Simulation summary

Within PBE+U, monoclinic manganese vanadium oxide MnV2O6 (#12) is found to have a volume of the unit cell (Z = 2) of 256.0 Å³ and a volume per atom of 14.22 Å³.
rhombohedral yttrium gallium nitride YGaN2 (#166) was studied in DFT-PBEsol, where its volume of the unit cell (hexagonal axes) equals 141.7 Å³ and its number of atoms in the cell equals 12.